crystal; symmetry; case; theory; result
SnPb4SeTe4; C2/m; +1% strain applied along the [001] axis; HSE; calculated band gap 0.70 eV
Cu2Ga2TeS3; C2; copper vacancy defect; r2SCAN with HSE06 band edges; "transition level above valence band (0/-1) 0.05 eV; transition level below conduction band (0/-1) 1.72 eV"